compound & symmetry & theory & remark & result \\
\hline
Cs$_{2}$Np$_{2}$O$_{7}$ & C2/m & r²SCAN+U & - & net magnetic moment 0.00 μB per formula unit \\
La$_{5}$Se$_{4}$I & R$\bar{3}$m & r²SCAN & - & total spin moment 0.00 μB/formula unit \\
Na14MnFeO9 & P3 & r²SCAN & - & total spin moment per formula unit 0.15 μB \\
CaYS$_{2}$ & I4$_{1}$/amd & r²SCAN & - & net magnetic moment 0.00 μB per formula unit \\
TiRhNi$_{2}$ & I4/mmm & PBEsol+SOC & another spin order may be lower & total spin moment 0.74 μB per formula unit \\
CoPdBeAl & P4mm & r²SCAN & - & net magnetic moment 0.00 μB per formula unit \\
CoW & Pm-3m & r²SCAN+SOC & not the ground state & total magnetic moment 2.31 μB per formula unit \\
lead bromide & P2$_{1}$/m & HSEsol & - & magnetic moment 0.00 μB per formula unit \\